r2SCAN+rVV10 run on RbPbIn2Br5 in Cmc21 finished: mean Rb Bader volume = 28.7 Å^3, mean Pb Bader volume = 25.4 Å^3, mean In Bader volume = 33.0 Å^3, mean Br Bader volume = 41.4 Å^3
DFT (r2SCAN) run on monoclinic calcium lanthanum nitride CaLa5N6 in No. 12 finished: mean Ca Bader volume = 13.3 Å^3, mean La Bader volume = 19.8 Å^3, mean N Bader volume = 17.5 Å^3
DFT (r2SCAN) run on cubic EuRa2SbO6 in No. 225 finished: mean Ra Bader volume = 25.8 Å^3, mean Eu Bader volume = 14.4 Å^3, mean Sb Bader volume = 8.9 Å^3, mean O Bader volume = 14.0 Å^3
DFT (r2SCAN) run on monoclinic Sc6GeSe3S2 in No. 12 finished: mean Sc Bader volume = 11.2 Å^3, mean Ge Bader volume = 29.4 Å^3, mean Se Bader volume = 29.2 Å^3, mean S Bader volume = 25.5 Å^3